- Al2 Bi3 Ga3 Sb2 in C2, #5: SevenNet-l3i5 (machine-learned potential) conventional cell volume 647.9 Å³, number of formula units Z 2
- Ba1 Ca1 Sn1 in Pnma, #62: optB86b-vdW unit cell volume (12 atoms) 442.6 Å³